First-principles data

Compound  Theory  Remark  Result
orthorhombic InVO₄(010) deposited on tetragonal CuInSe₂(101)  r2SCAN+rVV10  -  work of separation 0.925 J/m²; shortest distance across 2.17 Å; interface dipole 1.31 eV
hexagonal Ta₃AlC₂(0001) deposited on orthorhombic RuGa₂(001)  r2SCAN+rVV10  this method failed a lab check: work of separation  work of separation 4.73 J/m²